DFT results

At the r2SCAN level, MgTi2N [P-3m1] shows a volume of 14.6 Å³ per atom.
At the r2SCAN+rVV10 level, Na₂La₂PaSe₆ [C2/m] shows a field gradient Vzz (Na) of -0.156 ×10²¹ V/m², a field gradient's asymmetry (Na) of 0.51, a quadrupole coupling size (Na) of 0.392 MHz, a highest NQR line (Na) of 0.204 MHz, a field gradient Vzz (La) of 5.64 ×10²¹ V/m² and a field gradient's asymmetry (La) of 0.14.
According to r2SCAN+rVV10 shifted to the HSE06 gap, Ba₅Al₂S₈ [Cmce] has a refractive index at 589 nm (along a) of 2.27, a refractive index at 589 nm (along b) of 2.25 and a refractive index at 589 nm (along c) of 2.27.
At the r2SCAN+rVV10+SOC level, RuCoAg₂Al₆ [P3m1] (ε_biax = -2.4% in the (101̄0) plane) shows a density of states within about 0.2 eV of the Fermi level of 0.337 states/eV per atom, an energy relative to the unstrained cell of 15.17 meV/atom and a mean in-plane stress, positive in tension of -6.580 GPa.
According to HSE06, ZnP₂ [Pna2₁] (under 10 GPa) has a lattice constant a of 8.995 Å, a lattice constant b of 4.951 Å, a lattice constant c of 4.828 Å, a density of 3.933 g/cm³, a mean distance to the nearest neighbour of 2.171 Å and a shortest distance from P to its first shell of neighbours of 2.122 Å. Measurements on ZnP2 (β, monoclinic, P21/c) at ambient pressure find a density of 3.55 g/cm³.
According to r2SCAN, V₂InSn₂ [Cmce] has a largest spin moment within a sphere of 1.98 μB, a mean spin splitting in the top 1 eV of filled states of 0.053 eV, a mean spin splitting in the bottom 1 eV of empty states of 0.057 eV, a largest spin polarisation of a current of 21 % and a best other order less best altermagnet of 14 meV per magnetic atom.
According to r2SCAN+U, CaCoF₄ [I4₁/a] has a Neel temperature of 5.0 K, a mean field temperature of 7.4 K, a Curie Weiss temperature of -8.0 K, a magnon bandwidth of 1.3 meV, a fastest magnon speed of 0.55 km/s and a slowest magnon speed of 0.42 km/s.
According to r2SCAN+U, CdV2O4(OH)2 [Pnma] has a volume of 10.3 Å³ per atom.
According to PBEsol+DMFT, Au incorporated on the Cu sublattice (4-fold site) in Cu₃InO₆ [C2/m] (1 out of 9) has a largest lasting moment of a d shell in the paramagnet of 0.449 μB and a largest instantaneous moment of a d shell of 1.014 μB.
According to r2SCAN+U, CaFe₂Ti₂(PO₄)₆ [R3] has an electron effective mass of 7.20 electron masses.
At the HSE06 level, C10H12Cl2N4O2Zn [P-1] shows a theoretical band gap of 4.19 eV.
At the r2SCAN level, Zr2V2SnSi [P4mm] shows an electrons per atom (filled shells, Zr 4d) of 3.2, a band centre from the Fermi level (filled shells, Zr 4d) of -1.77 eV, an electrons per atom (filled shells, V 3d) of 3.9, a band centre from the Fermi level (filled shells, V 3d) of -1.52 eV, an electrons per atom (filled shells, Sn 5s) of 1.3 and a band centre from the Fermi level (filled shells, Sn 5s) of -8.14 eV.
At the r2SCAN+U level, LiTl₂Pu₃O₁₂ [C2/m] shows an electrons per atom (filled shells, Tl 6s) of 1.8, a band centre from the valence band top (filled shells, Tl 6s) of -3.09 eV, an electrons per atom (filled shells, Tl 6p) of 0.3, a band centre from the valence band top (filled shells, Tl 6p) of -2.67 eV, an electrons per atom (filled shells, Pu 6d) of 1.6 and a band centre from the valence band top (filled shells, Pu 6d) of -3.74 eV.
According to HSE06, the vacancy–Ta complex (V_O–Ta_Hf) in HfZrO₄ [Pc] (chemically ordered alloy) has a binding energy (positive if they attract) (Ta_Hf(+1) + v_O(+2) → Ta_Hf–v_O(+3)) of -0.02 eV, a binding energy (positive if they attract) (Ta_Hf(+1) + v_O(0) → Ta_Hf–v_O(+1)) of 0.46 eV, a binding energy (positive if they attract) (Ta_Hf(0) + v_O(0) → Ta_Hf–v_O(0)) of 0.59 eV, a binding energy (positive if they attract) (Ta_Hf(-1) + v_O(0) → Ta_Hf–v_O(-1)) of 0.83 eV and a binding energy (positive if they attract) (Ta_Hf(-1) + v_O(-1) → Ta_Hf–v_O(-2)) of 1.08 eV.
According to r2SCAN, τ-Hf₂Co₂₁B₆ has a density of 9.45 g/cm³, an energy above competing phases of 44 meV/atom, a cohesive energy of 5.36 eV/atom and a states at Fermi level of 0.95 per eV per atom.
At the r2SCAN level, Rh₂IrPt₂ [Immm] shows a volume of 14.4 Å³ per atom.
According to HSE06, Sr3P2H4 [C2/m] has a theoretical least direct gap of 2.58 eV and a theoretical band gap with spin-orbit coupling of 1.71 eV.
At the r2SCAN+rVV10 level, NaCrGeS₃ [P2₁/m] shows a band centre from the valence band top (filled shells, S 3p) of -3.30 eV.
At the r2SCAN level, YPd₂Cu₂Ag [Imm2] shows an electrons per atom (filled shells, Ag 4d) of 9.8 and a band centre from the Fermi level (filled shells, Ag 4d) of -4.93 eV.
At the r2SCAN shifted to the HSE06 gap level, Na₄CeNp₃S₈ [R3̄m] shows a theoretical onset above band gap of 0.18 eV, an onset of direct absorption at 10 per μm of 2.02 eV, a direct absorption at 589 nm of 12 per μm and an efficiency of an ideal solar cell 0.5 μm thick by direct absorption of 27.3 %.
At the HSE06 level, CsMgZnF6 [Imma] shows a theoretical band gap of 0.43 eV.
At the r2SCAN level, YPtCuAl₂ [I4mm] shows a plasma frequency of 5.64 eV, a rms Fermi velocity of 6.46 ×10⁵ m/s, a resistivity times mean free path of 10.8 ×10⁻¹⁶ Ω m², a lowest plasma frequency of 4.61 eV, a highest plasma frequency of 6.09 eV and a resistivity times mean free path along best axis of 9.15 ×10⁻¹⁶ Ω m².
According to r2SCAN, CuCrHfS4 [Imma] (at 600 K) has a lattice thermal conductivity (a) of 3.4 W/(m K), a lattice thermal conductivity (b) of 3.5 W/(m K) and a lattice thermal conductivity (c) of 2.7 W/(m K).
At the r2SCAN level, In2Ga4O9 [P-3c1] (at 600 K) shows a lattice thermal conductivity of 3.7 W/(m K), an isotopically pure lattice thermal conductivity of 3.7 W/(m K), a lattice thermal conductivity in 100 nm grains of 3.0 W/(m K), a lattice thermal diffusivity of 1.0 mm²/s, an isochoric heat capacity of 3.62 MJ/(m³ K) and a heat capacity weighted anharmonic linewidth percent of frequency of 5.2.